Formula  Space group  System  Functional  Remark  Result
LaIn<sub>3</sub>S<sub>6</sub>  P2<sub>1</sub>/m  neutral vacancy on the S sublattice  r2SCAN+rVV10  -  change of the net moment by a vacancy 0.00 μB
Ni<sub>5</sub>(SeO<sub>3</sub>)<sub>4</sub>Br<sub>2</sub>  P-1  -  r2SCAN+U  -  largest spin moment within a sphere 1.69 μB
YBiMg<sub>2</sub>O<sub>6</sub>  R3  at T = 300 K  r²SCAN  -  lattice thermal conductivity within one 100 nm grain (a) 4.6 W/(m K); lattice thermal conductivity within one 100 nm grain (b) 4.6 W/(m K); lattice thermal conductivity within one 100 nm grain (c) 4.4 W/(m K)
Mg<sub>2</sub>Ru<sub>2</sub>Ga  P4/mbm  -  r²SCAN  -  site moments (Ru) 0.73 μB
Li<sub>5</sub>TiCl<sub>8</sub>  Cmmm  -  r2SCAN+U  -  electron mass (along a) 12 m_e
PbIr<sub>2</sub>O<sub>6</sub>  P-31m  -  r²SCAN  -  electrons per atom (filled shells, Pb 6s) 1.8; band centre from the Fermi level (filled shells, Pb 6s) -6.30 eV; electrons per atom (filled shells, Pb 6p) 0.8; band centre from the Fermi level (filled shells, Pb 6p) -4.65 eV; electrons per atom (filled shells, Ir 5d) 6.4; band centre from the Fermi level (filled shells, Ir 5d) -4.14 eV
BaSr<sub>2</sub>In<sub>2</sub>As<sub>4</sub>  C2/m  -  r2SCAN+rVV10  -  energy above hull 90 meV/atom; cohesive energy 3.61 eV/atom; density 5.35 g/cm³
La2Pd4Zn3Ga  P-4m2  -  r²SCAN  -  bulk modulus 100 GPa
Ta<sub>3</sub>VB<sub>8</sub>  P6/mmm  -  r²SCAN  -  nearest neighbours (B–B) 1.77 Å; nearest neighbours (V–B) 2.31 Å; nearest neighbours (Ta–B) 2.42 Å
KTlAgCl<sub>4</sub>  Cmcm  -  r2SCAN+rVV10  -  absorption of a small sphere in water (400 to 700 nm) 6.5 μm²/μm³; absorption of a small sphere in water (700 to 1350 nm) 26 μm²/μm³
KGeON  Pca21  (010) surface, ending in K over O, from the bulk band edges  HSE  -  surface ionization energy 3.8 eV
C12H8F2N2O2  P-1  -  r2SCAN+rVV10  -  energy above hull 281 meV/atom; cohesive energy 5.26 eV/atom; density 1.67 g/cm³
LaIr<sub>5</sub>  P6/mmm  -  r²SCAN  -  unscreened plasma energy of free electrons 5.30 eV; least unscreened plasma energy over polarisations 4.63 eV; lowest plasmon 8.24 eV; plasmonic quality −ε1/ε2 at 633 nm 0.66; sunlight absorbed by an opaque piece 29 %; daylight through a 10 nm film 19 %
TaCdCu  P4/nmm  -  r²SCAN  -  density 11.83 g/cm³; mean distance to the nearest neighbour 2.754 Å; lattice constant a 2.867 Å; lattice constant c 12.19 Å; mean distance from the Cd site to its 12 nearest neighbours 2.939 Å
TaAl  P2<sub>1</sub>/m  -  r²SCAN  -  permittivity at 633 nm (ε1) 4.0; permittivity at 633 nm (ε2) 21
Sr2VO(PO4)2  Cc  -  r2SCAN+U shifted to the HSE06 gap  -  refractive index at long wavelengths 1.81; electronic permittivity 3.26; refractive index at 589 nm 1.84; birefringence at long wavelengths 0.113; birefringence at 589 nm 0.129; Abbe number 33
SrRhGa  P4/nmm  +0.75% (001) biaxial strain  HSE  -  lowest optical phonon at the zone centre (negative if imaginary) 91.42 cm⁻¹
GaVO<sub>4</sub>  Cmcm  -  GGA-PBEsol  -  volume 11 Å³/atom
LiAg<sub>2</sub>PS<sub>4</sub>  I-4  -  r²SCAN  -  electron mass (in the ab plane) 0.33 m_e; electron mass (along c) 0.45 m_e
Pr<sub>3</sub>OsO<sub>7</sub> (101) surface  Cmcm  terminated by O over O and O, from the bulk band edges  r²SCAN  4f levels left out  surface electron affinity 3.9 eV
C<sub>12</sub>H<sub>12</sub>ClN<sub>3</sub>O<sub>5</sub>  P-1  -  r2SCAN+rVV10  -  field gradient Vzz (Cl) 36.1 ×10²¹ V/m²; field gradient's asymmetry (Cl) 0.01; quadrupole coupling size (Cl) 71.4 MHz; highest NQR line (Cl) 35.7 MHz
FeCo<sub>5</sub>Al<sub>6</sub>  Cmmm  -  SevenNet-0 (machine-learned potential)  without LO-TO splitting  highest zone-center phonon frequency 351 cm-1
Na2Te4O9  P-1  -  r²SCAN  -  theoretical least direct gap with spin-orbit coupling 3.61 eV
SnSb<sub>11</sub>  P3m1  -  r2SCAN+rVV10  -  plasma frequency 3.03 eV; rms Fermi velocity 6.73 ×10⁵ m/s; resistivity times mean free path 38.2 ×10⁻¹⁶ Ω m²; lowest plasma frequency 2.68 eV; highest plasma frequency 3.19 eV; resistivity times mean free path along best axis 34.3 ×10⁻¹⁶ Ω m²